Simulation summary

We ran r2SCAN on CrPd4CuGa2 in P4/mmm and found that its heat of formation is -0.5 eV atom⁻¹.

When PuCa2SrTe4 in P2/m, No. 10 is calculated with r2SCAN+rVV10, the plasma energy ħω_p is 1.40 eV, the Fermi-surface rms average of v_F is 3.23 ×10⁵ m/s, the product of electrical resistivity ρ and carrier mean free path λ is 93.1 ×10⁻¹⁶ Ω m², the lowest plasma frequency ω_p is 1.31 eV, the maximum Drude plasma frequency is 1.48 eV and the ρλ product along the best axis is 82.4 ×10⁻¹⁶ Ω m².

We ran r2SCAN on AgInCr4S8 in F-43m and found that its bulk modulus K is 88 GPa.

When W2Ac5O12 in P1, No. 1 is calculated with r2SCAN+U, the convex hull distance ΔE_hull is 33 meV atom⁻¹ and the ρ_calc is 8.71 g/cm^3.

We ran r2SCAN on NpNF in Pmmn and found that its heat of formation is -2.8 eV atom⁻¹.

When the PtSn2(111)/cubic C(111) contact is calculated with r2SCAN+rVV10 with HSE06 band edges (remark: this method failed a lab check: a barrier's change between two metals on one substrate), the n-SBH is 4.03 eV and the p-SBH is 1.27 eV.

When holes in ZrMgN2 in I41/amd, No. 141 is calculated with HSE06 with spin–orbit coupling, the maximum power factor divided by relaxation time at 300 K with a Seebeck coefficient magnitude of at least 100 μV/K is 9.9 ×10¹⁰ W/(m K² s) and the maximum power factor divided by relaxation time at 600 K with a Seebeck coefficient magnitude of at least 100 μV/K is 33 ×10¹⁰ W/(m K² s).

When Ir on the Ti site (6-fold site) in epsilon-TiO (substituted fraction x = 1/18) is calculated with r2SCAN, the lattice parameter along the a axis is 5.006 Å, the c-axis lattice parameter is 2.886 Å and the relative variation of the volume per atom is 1.787 %.